DFT results

compound  symmetry  theory  result
W5MoN6  P-6m2  PBE  unit cell volume 124.3 Å³; number of atoms in the cell 12
Ag$_{2}$PbTe$_{3}$  Imm2  HISS  cell volume (12 atoms) 411.7 Å³; volume per atom 34.30 Å³
PbSi$_{5}$C$_{6}$  P-4m2  PBEsol  volume of the unit cell (12 atoms) 136.9 Å³; volume per atom 11.41 Å³
BaYCuSe$_{3}$  P2$_{1}$/m  PBEsol  unit cell volume 312.3 Å³; number of atoms in the cell 12